Simulation summary

## titanium oxide (Ti3O) (space group No. 155), at 4 GPa
r²SCAN results
ΔV/V0: -2.289 %

## Bi2SbGaS6 (space group R3m), at 6 GPa
r2SCAN+D3(BJ) results
ΔV/V0: -10.57 %

## tantalum iridium phosphide (Ta4Ir5P5) (space group No. 82), at 2 GPa
HSE results
ΔV/V0: -0.991 %